* TaNb$_3$C$_4$ (Pmm2, orthorhombic): PBE volume of the unit cell 89.86 Å³, number of formula units Z 1
* Mg2Sc2Ni (Fmmm): PBEsol unit-cell volume 395.0 Å³, number of atoms in the cell 20, volume per atom 19.75 Å³
* MgNi$_2$Si$_2$ (I4/mmm, tetragonal): r2SCAN unit cell volume (10 atoms) 138.4 Å³
* LuTi$_2$S$_4$I (P4/mmm, tetragonal): PBE volume of the conventional unit cell (8 atoms) 202.5 Å³, volume per atom 25.31 Å³
* IrCo$_2$ (Fd$\bar{3}$m, cubic): MACE-MPA-0 (machine-learned potential) unit cell volume 292.1 Å³, number of atoms in the cell 24
* LiMoO$_2$(AsO$_4$) (Pna2$_1$, orthorhombic): r2SCAN unit cell volume 506.2 Å³, number of atoms in the cell 36
* TbMoO₄Cl (C2/m): HSE06 unit cell volume 488.9 Å³, number of atoms in the cell 28, volume per atom 17.46 Å³
* HgB$_2$S$_4$ (P$\bar{1}$, triclinic): r2SCAN conventional cell volume 165.5 Å³, number of atoms in the cell 7, volume per atom 23.64 Å³